At the r2SCAN meta-GGA level, monoclinic PbV4Se8 (space group C2/m) shows a band center ε_4p − EF of occupied Se states of -2.99 eV.

At the LAK level, cubic Mg2Sc6O (space group Fm-3m) (remark: doubtful: it includes the strain energy of another functional's geometry) shows an enthalpy of formation of -0.70 eV atom⁻¹.

At the r²SCAN + SOC level, holes in Hg4Te2SeS (space group I-42m) (remark: The undoped crystal's own electrons and holes change the coefficient by 10 μV/K or more up to 10¹⁹ per cm³ at 300 K, up to 10²⁰ at 600 K and up to 10²⁰ at 900 K, and the second set's often at heavier doping and lower temperature too. Those values, of which some even have their sign reversed, hang on the gap, and on giving electrons and holes the same relaxation time. r2SCAN usually makes a gap too narrow. HSE06 gives these bands no gap) shows a (PF/τ)_max (300 K) of 5.0 ×10¹⁰ W/(m K² s), a (PF/τ)_max (600 K) of 20 ×10¹⁰ W/(m K² s) and a (PF/τ)_max (900 K) of 39 ×10¹⁰ W/(m K² s).

At the r2SCAN meta-GGA level, orthorhombic Ti12CO3N2 (space group Cmm2) (under 7.5 GPa pressure) shows a V/N of 11.9 Å³/atom.

At the PET-OMat-S (machine-learned potential) level, monoclinic La2CoSiGe (space group Cm) (uniaxial strain ∥ [100]: -2.4%) shows a V/N of 22.6 Å³/atom.

According to r2SCAN meta-GGA, hexagonal SrPdZn (space group P63/mmc) has a volume-normalised absorption cross-section of a small spherical particle in water over 400–700 nm of 27 μm²/μm³ and a volume-normalised absorption cross-section of a small spherical particle in water over 700–1350 nm of 9.9 μm²/μm³.

According to r²SCAN+rVV10, orthorhombic CsMgH3 has a V/N of 16.9 Å³/atom.

According to r2SCAN meta-GGA, tetragonal MgZn3Al12 (space group P4/mmm) has a λ at the reflectance dip of 700 nm and a reflectance R(λ_dip) of 79 %.

According to r²SCAN+rVV10 with HSE06 band edges, a carbon-site vacancy in monoclinic C10H10N2S6Zn (space group C2/c) (8f site at (0.05, 0.26, 0.06), in equilibrium with the host's decomposition products) (remark: further charges may be stable) has an E_form at the VBM (q = 0) of 0.46 eV.

According to r2SCAN meta-GGA, monoclinic Rh2IrSn4 (space group C2/m) has an elastic constant C11 of 153 GPa, an elastic constant C12 of 99.5 GPa, an elastic constant C13 of 52.9 GPa, an elastic constant C22 of 146 GPa, an elastic constant C23 of 93.2 GPa and an elastic constant C33 of 157 GPa.

According to DFT-LDA, orthorhombic Mn2FeNi (space group Pmm2) has a speed of sound (shear waves, polycrystal) of 4.074 km s⁻¹ and a ΘD (elastic) of 630.7 K.

According to HSE06 hybrid DFT, monoclinic YIrF7 (space group P21/c) has a theoretical minimum vertical gap between the valence and conduction bands of 2.26 eV.